First-principles data

monoclinic Ag₂CdSiTe₂Se₂ [C2, monoclinic], Si vacancy; r2SCAN+rVV10 with HSE06 band edges; relaxation energy (hole capture at charge -1): 0.37 eV; emission width at 300 K (hole capture at charge -1): 0.33 eV
Pb2MgZnS4 [Pmm2]; HSE06; calculated smallest direct gap: 1.917 eV
monoclinic Ti₃Te₄ [C2/m, monoclinic]; r2SCAN; mean Bader basin volume (Ti): 12.0 Å³; mean Bader basin volume (Te): 34.9 Å³
triclinic C₄H₅N₃BrCl [P1̄, triclinic]; r2SCAN+rVV10; energy above hull: 197 meV/atom; cohesive energy: 4.44 eV/atom; density: 2.15 g/cm³
trigonal KSrBiCl₆ [P3̄1c, trigonal]; r2SCAN+rVV10; volume: 33 Å³/atom
rhombohedral AgUF₆ [R3̄, rhombohedral]; r2SCAN+U; calculated least direct gap: 2.41 eV; calculated band gap with spin-orbit coupling: 2.13 eV
monoclinic Rb₂Sc₂PaS₆ [C2/m, monoclinic]; r2SCAN+rVV10 shifted to the HSE06 gap; calculated onset above band gap: 0.02 eV; onset of direct absorption at 10 per μm: 1.84 eV; direct absorption at 589 nm: 2.6 per μm; efficiency of an ideal solar cell 0.5 μm thick by direct absorption: 25.5 %
Tl10Hg3Cl16 [I4/m]; r2SCAN+rVV10; elastic constant (C11): 32.4 GPa; elastic constant (C12): 14.8 GPa; elastic constant (C13): 19.2 GPa; elastic constant (C33): 33.9 GPa; elastic constant (C44): 7.0 GPa; elastic constant (C66): 10.2 GPa
MgNi on amorphous ZrO2; r2SCAN with HSE06 band edges (remark: a learned potential made the glass; doubtful); hole barrier: 4.30 eV
NaCmTe2 [R-3m]; r2SCAN+rVV10; electron density of states mass: 1.0 m_e; effective density of conduction states at 300 K: 2.5e+19 per cm³; distance to the next conduction band of its spin: 0.35 eV; hole mass: 0.65 m_e; hole density of states mass: 0.92 m_e; effective density of valence states at 300 K: 2.2e+19 per cm³
monoclinic Sr₃Au₂Sn₂ [C2/m, monoclinic]; PBEsol; density of states within about 0.2 eV of the Fermi level: 0.456 states/eV per atom; shear modulus (Hill average): 20.65 GPa; Young's modulus (Hill average): 53.39 GPa; Poisson's ratio (Hill average): 0.293; longitudinal speed of sound in a polycrystal: 3.145 km/s; transverse speed of sound in a polycrystal: 1.703 km/s
monoclinic AgSO₃F [P2₁, monoclinic], holes; r2SCAN+SOC (remark: The holes are so heavy that they may hop rather than move in bands, which the calculation assumes); Seebeck coefficient at 300 K (doping 1e+18 per cm³): 719 μV/K; Seebeck coefficient at 300 K (doping 1e+19 per cm³): 520 μV/K; Seebeck coefficient at 300 K (doping 1e+20 per cm³): 322 μV/K; Seebeck coefficient at 300 K (doping 1e+21 per cm³): 124 μV/K